{"compound": "melt-quenched amorphous Se₅₂Sb₂₈Ge₁₀S₁₀", "method": "r2SCAN+rVV10", "remark": "a learned potential made the glass; this method failed its lab check; its conductivities tend to be low", "Allen-Feldman thermal conductivity at 600 K [W m⁻¹ K⁻¹]": 0.156}
{"compound": "InSnSbSe", "space_group": "R3m", "system": "valence-band holes", "method": "HSE06 with spin–orbit coupling", "largest ratio of power factor to scattering time at room temperature [×10¹⁰ W/(m K² s)]": 4.7, "largest ratio of power factor to scattering time at 600 K [×10¹⁰ W/(m K² s)]": 14, "largest ratio of power factor to scattering time at 900 K [×10¹⁰ W/(m K² s)]": 26}
{"compound": "C₁₈H₁₀Cr₂O₆", "space_group": "P2₁/c", "method": "r2SCAN+rVV10", "energy above hull (E_hull) [meV atom⁻¹]": 374, "E_coh [eV per atom]": 5.47, "D_calc [g/cm³]": 1.86}
{"compound": "amorphous La2O3", "system": "Tl on La's site", "method": "HSE06", "remark": "this method failed its lab check; a learned potential made the glass", "standard deviation of the (+1/0) charge transition level above the VBM across sites [eV]": 0.18, "standard deviation of the (0/-1) charge transition level above the VBM across sites [eV]": 0.23, "standard deviation of the (-1/-2) charge transition level above the VBM across sites [eV]": 0.27, "standard deviation of the (0/-2) charge transition level above the VBM across sites [eV]": 0.25}
{"compound": "La₄ThP₅", "space_group": "I4/m", "method": "r2SCAN+rVV10", "plasma frequency ωp [eV]": 2.98, "Fermi-surface rms average of vF [×10⁵ m/s]": 6.39, "resistivity–mean free path product (ρλ) [×10⁻¹⁶ Ω m²]": 35.6, "minimum plasma frequency [eV]": 2.92, "largest intraband plasma frequency [eV]": 3.10, "resistivity–mean free path product along the best axis [×10⁻¹⁶ Ω m²]": 32.9}
{"compound": "Fm-3m Cs2PtCl6(111) on R-3m BaGeF6(11-20)", "method": "r2SCAN+rVV10", "work per unit area to separate the interface into two free surfaces [J/m^2]": 0.27, "shortest interatomic distance across the interface [Å]": 2.86, "interface dipole [eV]": -0.43}
{"compound": "Mg₃BN₃", "space_group": "P6₃/mmc", "system": "B-on-N antisite defect (B_N), site 4e at 0 0 0.08, in the growth that favours it most", "method": "r2SCAN with HSE06 band edges", "remark": "further charges may be stable", "formation energy in the 0 charge state with the Fermi level at the valence band maximum [eV]": 3.60, "formation energy in the -1 charge state with the Fermi level at the valence band maximum [eV]": 5.18, "formation energy in the -2 charge state with the Fermi level at the valence band maximum [eV]": 7.67}
{"compound": "2H-WSe₂", "system": "H–Mo defect pair (Hᵢ–Mo_W)", "method": "HSE06", "(0/+1) thermodynamic transition level above the valence band edge [eV]": 0.93, "(0/+1) thermodynamic transition level below the conduction band edge [eV]": 0.52}
{"compound": "Li₂PtH₆", "space_group": "Fm3̄m", "system": "+2.4% biaxial strain in the (001) plane", "method": "r2SCAN", "lowest zone-center optical phonon frequency (negative if imaginary) [1/cm]": -110.7, "mean electronic dielectric constant ε∞": 3.760, "long-wavelength index of refraction (isotropic average)": 1.939, "double refraction (ne − no)": -0.001}
{"compound": "Sr₃B₆O₁₁F₂", "space_group": "P2₁", "system": "interstitial F (Fᵢ)", "method": "r2SCAN with HSE06 band edges", "(0/+1) thermodynamic transition level above the valence band edge [eV]": 0.56, "(0/+1) thermodynamic transition level below the conduction band edge [eV]": 6.68, "(-1/0) thermodynamic transition level above the valence band edge [eV]": 1.03, "(-1/0) thermodynamic transition level below the conduction band edge [eV]": 6.21}
{"compound": "Ca₃Pt₂Ga", "space_group": "Fd3̄m", "method": "r2SCAN", "V/N [A^3/atom]": 22}
{"compound": "Zr₂CuAu", "space_group": "Pmma", "method": "r2SCAN", "number of 4d electrons per zirconium atom in filled states": 3.1, "normalized first moment of the occupied Zr 4d projected density of states about EF [eV]": -1.76, "number of 3d electrons per copper atom in filled states": 9.7, "normalized first moment of the occupied Cu 3d projected density of states about EF [eV]": -3.11, "number of 5d electrons per gold atom in filled states": 9.5, "normalized first moment of the occupied Au 5d projected density of states about EF [eV]": -5.45}
{"compound": "Cs₂LiInBr₆", "space_group": "R3̄m", "method": "HSE06", "calculated band gap [eV]": 3.4}
{"compound": "Si₃O₆I", "space_group": "C2/m", "method": "r2SCAN", "D_calc [g/cm³]": 2.59, "E_compound − E_competing phases [meV atom⁻¹]": 29, "E_coh [eV per atom]": 5.92}
{"compound": "film of CrTi on hafnium silicate", "method": "r2SCAN with HSE06 band edges", "remark": "a learned potential made the glass; doubtful", "hole injection barrier [eV]": 4.657}
{"compound": "6H-SrMnO₃", "space_group": "P6₃/mmc", "method": "r2SCAN+U", "number of 3d electrons per manganese atom in filled states": 4.8, "occupied Mn 3d band centre relative to the VBM [eV]": -4.07, "number of 2p electrons per oxygen atom in filled states": 5.1, "occupied O 2p band centre relative to the VBM [eV]": -2.49}
{"compound": "YScW₂N₆", "space_group": "C2/c", "method": "r2SCAN", "C44 [GPa]": 55.0, "C55 [GPa]": 58.5, "C66 [GPa]": 81.7, "C15 [GPa]": 9.8, "C25 [GPa]": 0.5, "C35 [GPa]": 6.2}
{"compound": "Ce₀.₅La₀.₅Fe₂P₂", "space_group": "I4/mmm", "system": "randomly mixed alloy", "method": "r2SCAN", "D_calc [g/cm³]": 6.24}
{"compound": "Ba₈Rh₂Au₃", "space_group": "C2/m", "method": "r2SCAN", "total magnetic moment per atom [μB/atom]": 0.0}
{"compound": "In4GaP5", "space_group": "R-3m", "method": "MACE-MPA-0 (machine-learned potential)", "elastic stiffness constant C44 [GPa]": 42.83, "VRH Poisson's ratio": 0.303, "polycrystalline longitudinal sound velocity [km/s]": 4.869, "aggregate shear-wave velocity VS [km/s]": 2.589, "ΘD (elastic) [K]": 316.2}
{"compound": "Sb₂Se", "space_group": "C2/m", "method": "r2SCAN+rVV10", "C11 [GPa]": 166, "C12 [GPa]": 17.5, "C13 [GPa]": 37.8, "C22 [GPa]": 94.6, "C23 [GPa]": 50.3, "C33 [GPa]": 77.5}
{"compound": "Ba₂ZnTe₂F₂", "space_group": "P4̄m2", "method": "r2SCAN and r2SCAN+rVV10", "low-frequency dielectric constant": 12}
{"compound": "ScCu3Ge2", "space_group": "C2/m", "method": "r2SCAN", "mean Bader effective charge QB of Sc [e]": 1.57, "mean Bader effective charge QB of Cu [e]": -0.15, "mean Bader effective charge QB of Ge [e]": -0.57}
{"compound": "Pd₃Sn₂S₂", "space_group": "I2₁3", "method": "r2SCAN", "optical absorption per unit volume of a small spherical particle in water between 400 and 700 nm [μm²/μm³]": 18, "optical absorption per unit volume of a small spherical particle in water between 700 and 1350 nm [μm²/μm³]": 7.3}
{"compound": "Y4SnGeN", "space_group": "Cmcm", "method": "r2SCAN", "Y 4d partial density of states at the Fermi level per eV per Y atom": 1.08, "Sn 5s partial density of states at the Fermi level per eV per Sn atom": 0.009, "Sn 5p partial density of states at the Fermi level per eV per Sn atom": 0.12, "Ge 4s partial density of states at the Fermi level per eV per Ge atom": 0.009, "Ge 4p partial density of states at the Fermi level per eV per Ge atom": 0.12, "N 2p partial density of states at the Fermi level per eV per N atom": 0.072}
{"compound": "Ge2SiAs3", "space_group": "C2/m", "method": "r2SCAN+rVV10", "Pugh ratio (K/G)": 1.40, "longitudinal speed of sound [km/s]": 3.72, "sound velocity vT (shear mode) [km/s]": 2.25, "average speed of sound [km/s]": 2.49, "Debye temperature [K]": 259, "minimal lattice thermal conductivity (k_min) [W m⁻¹ K⁻¹]": 0.56}
{"compound": "Tm₂Rh₃Ge₅", "space_group": "C2/c", "method": "r2SCAN", "G [GPa]": 29.9, "tensile modulus [GPa]": 83.9, "transverse contraction ratio": 0.40, "D_calc [g/cm³]": 9.63, "incompressibility K [GPa]": 138, "universal elastic anisotropy (AU)": 8.0}
{"compound": "Mg₈IrPt₂", "space_group": "C2/m", "method": "r2SCAN", "imaginary part of the dielectric constant due to interband transitions at 3 eV": 9.8, "imaginary part of the dielectric constant due to interband transitions at 5 eV": 3.7}
{"compound": "SmOs₂B₂", "space_group": "Fddd", "method": "r2SCAN", "bulk elastic modulus [GPa]": 209}
{"compound": "TiRh₅P", "space_group": "P4/mmm", "method": "r2SCAN", "bulk elastic modulus [GPa]": 248}
{"compound": "cubic germanium telluride (100)/t-ZrO₂(001) junction", "method": "r2SCAN+rVV10", "work per unit area to separate the interface into two free surfaces [J/m^2]": 0.400, "shortest interatomic distance across the interface [Å]": 2.00, "interface dipole [eV]": -0.0224}
{"compound": "Fr₆BaF₈", "space_group": "Fm3̄m", "method": "r2SCAN shifted to the HSE06 gap", "direct-transition absorption onset at α = 10 × 10⁴ cm⁻¹ [eV]": 8.34, "absorption coefficient at 589 nm from direct transitions [per μm]": 0.00, "ideal solar cell efficiency for a 0.5 μm thick absorber with direct absorption only [%]": 0.0}